crystal  symmetry  theory  E_form [eV atom⁻¹]
K3Ag2AuAs2  P1, #1  hybrid DFT (HSE06)  -0.46
In5P3As2  C2, #5  DFT (r2SCAN)  -0.38
Ag3BiTe4  P-1, #2  r2SCAN+rVV10  -0.09
FrMn(SeO4)2  C2/m, #12  r2SCAN+U  -1.28